Calculated properties

Within DFT (r2SCAN), CoBiS2 (R-3m) is found to have an ε_2 at 3 eV excluding the intraband (Drude) term of 12 and an ε_2 at 5 eV excluding the intraband (Drude) term of 5.4.
CrBaO4 (Cmcm) was studied in DFT (r2SCAN), where its occupation n_5p per Ba atom equals 5.9, its occupied Ba 5p band center relative to the valence band maximum equals -9.70 eV, its occupation n_3d per Cr atom equals 3.9, its occupied Cr 3d band center relative to the valence band maximum equals -3.32 eV, its occupation n_2p per O atom equals 4.8 and its occupied O 2p band center relative to the valence band maximum equals -1.76 eV.
Within DFT (r2SCAN), Zn2Sr (Imma) is found to have an elastic stiffness constant C11 of 83.3 GPa, an elastic stiffness constant C12 of 17.8 GPa, an elastic stiffness constant C13 of 35.4 GPa, an elastic stiffness constant C22 of 71.8 GPa, an elastic stiffness constant C23 of 25.6 GPa and an elastic stiffness constant C33 of 50.8 GPa.
Within DFT (r2SCAN), Al4Pd2MgSc (Amm2) is found to have a hyperbolic window width of 0.00 eV and an average interband ε₂ between 800 and 2500 nm of 40.
Within DFT-PBEsol, AuK2Cs3Sb2 (R-3m) (+2.4% biaxial strain in the (0001) plane, other dimensions held) is found to have a calculated direct gap E_g,dir of 1.313 eV.
PdNiP (P-62m) was studied in DFT (r2SCAN), where its B_0 equals 188 GPa.
BeGeAs2 (I-42d) (at 300 K) was studied in DFT (r2SCAN), where its phonon thermal conductivity in the a direction inside one 100 nm grain equals 14 W/m·K, its κ_L ∥ b (within one 100 nm grain) equals 14 W/m·K and its lattice contribution to the thermal conductivity along c within one grain of size 100 nm equals 13 W/m·K.
Within r2SCAN with HSE06 band edges, a carbon-for-germanium substitution in orthorhombic Ca2Ge (in the growth that favours it most) is found to have a formation energy ΔE_f with the Fermi level at the center of the bandgap of 1.70 eV.